DFT results

According to r2SCAN+rVV10, DyPr2Tl3Te6 (space group No. 12) has a formation energy per atom of -1.2 eV per atom.
At the full matrix elements in PBEsol, on HSE06's bands level, WLi2S4 (space group No. 121) shows a mobility of electrons from a full-matrix-element calculation of 58 cm² V⁻¹ s⁻¹.
According to r2SCAN+rVV10, the Pm-3m NdCd (110)/Immm Na2PtO2 (001) interface has a shortest interatomic distance across the interface of 2.42 angstrom and an interface dipole potential step ΔV of 2.58 eV.
According to HSE06, AgTaF6 (space group P42/mcm) has a calculated smallest direct gap of 5.56 eV, a calculated Eg (with SOC) of 5.40 eV and a calculated min. direct gap (incl. SOC) of 5.42 eV.
At the r2SCAN+U level, VAlY2O6 (space group No. 14) shows a me* (DOS) of 18 mₑ, a conduction band effective density of states Nc at 300 K of 1.9e+21 cm^-3, a spacing of the two lowest conduction bands in the spin channel of the CBM of 0.00 eV, a mh of 9.1 mₑ, a valence band DOS mass of 10 mₑ and a hole effective density of states (Nv) at 300 K of 8.1e+20 cm^-3.
At the r2SCAN+U+rVV10 level, vanadium(III) bromide (VBr3) (space group No. 2) shows a Weiss temperature of 65 K. In experiments on VBr3 (R-3), the Curie-Weiss temperature is -20 K.
At the r2SCAN level, NbSnScO6 (space group No. 102) shows an EFG tensor eigenvalue Vzz for Nb of 5.32 ×10²¹ V/m², an asymmetry parameter of the electric field gradient at Nb of 0.89, an unsigned quadrupole coupling constant (QCC) of Nb of 41.2 MHz and a maximum niobium nuclear quadrupole resonance (NQR) frequency of 6.40 MHz.
According to r2SCAN+rVV10, NpCdCsS3 (space group No. 63) has a magnetic moment of 0.0 Bohr magnetons per atom.
According to r2SCAN, ZnP2S6 (space group C2/c) (at 300 K) has a cubic anharmonic force as a percentage of the harmonic force at classical thermal displacements of 17, a percentage contribution of four-phonon processes to the scattering of heat-carrying phonons of 12 and a Wigner coherence term as a percentage of total κL of 6.
At the r2SCAN+rVV10 level, the P4/n SrBr2 (001)/P4/nmm LaOCl (001) interface shows a work per unit area to separate the interface into two free surfaces of 0.40 J m-2, a shortest interatomic distance across the interface of 2.77 angstrom and an interface dipole potential step ΔV of 0.08 eV.
At the r2SCAN level, ZnNiSc2 (space group No. 123) (remark: metallic, and in good metals electrons carry most of the heat) shows a B/G of 2.01, a longitudinal wave velocity of 5.54 km/s, a S-wave velocity VS of 3.03 km/s, an average acoustic velocity of 3.38 km/s, a T_Debye of 392 K and a minimum lattice thermal conductivity of 0.98 W/m-K.
At the r2SCAN level, AgPtPdMg (space group No. 47) shows a formation energy per atom of -0.5 eV per atom.
At the PBEsol level, BiAsSe2 (space group No. 166) shows a bulk modulus B0 of 55 GPa.
At the r2SCAN+rVV10 level, BiSrNaBr6 (space group No. 163) shows a formation energy per atom of -1.5 eV per atom.
At the r2SCAN+rVV10 with HSE06 band edges level, Im-3m Fe(110) on P3221 SiO2(01-11) (remark: this method failed a lab check: a barrier's change between two metals on one substrate) shows an n-type Schottky barrier height of 3.26 eV and a p-type Schottky barrier height of 4.60 eV.
At the r2SCAN level, Pb2V6O (space group No. 164) shows a density of states within about 0.4 eV of the Fermi energy of 0.670 states/eV per atom.
At the r2SCAN level, the (001) surface of La2O2Te (space group I4/mmm) (ending in half a plane of Te over La, from the bulk band edges) shows a surface electron affinity χ of 3.7 eV.
According to HSE06, hexagonal gadolinium oxide (remark: doubtful: the k-points may have missed a band edge, or a crossing of bands) has a calculated bandgap energy of 5.5 eV. Experiment gives Gd2O3 (Ia-3) a band gap of 5.3 eV (approximate).
According to r2SCAN+rVV10, AgAuBr4 (space group C2/c) has a CBM effective mass of 0.81 mₑ.
According to r2SCAN, NiZr2P (space group No. 11) has an RMS atomic displacement (P, a axis, 298 K) of 0.070 angstrom, an rms displacement u_rms of P along [010] at T = 298 K of 0.062 angstrom and an rms displacement of P along c at 298 K of 0.069 angstrom.
According to LDA, SrWS4 (space group I41/a) has a calculated minimum direct energy gap of 1.025 eV.
At the HSE06 level, Cd vacancy in Cd2ZnTe3 (space group Cc) (site 4a at 0 0.08 0) shows a transition level ε(+2/0) measured from the VBM of 0.17 eV, a transition level ε(+2/0) measured down from the CBM of 1.59 eV, a transition level ε(0/-2) measured from the VBM of 0.45 eV and a transition level ε(0/-2) measured down from the CBM of 1.32 eV.
According to r2SCAN, Zn2Ca2Ge3 (space group No. 63) has an occupation n_3d per Zn atom of 10, an occupied Zn 3d band center relative to the Fermi level of -8.22 eV, an occupation n_4s per Ge atom of 1.6, an occupied Ge 4s band center relative to the Fermi level of -9.18 eV, an occupation n_4p per Ge atom of 3.7 and an occupied Ge 4p band center relative to the Fermi level of -3.28 eV.
According to r2SCAN+D3(BJ), InCu6Ag (space group No. 187) (remark: doubtful: the k-mesh, or the interpolation on it, may be too coarse) has a density of states within about 0.4 eV of the Fermi energy of 0.242 states/eV per atom.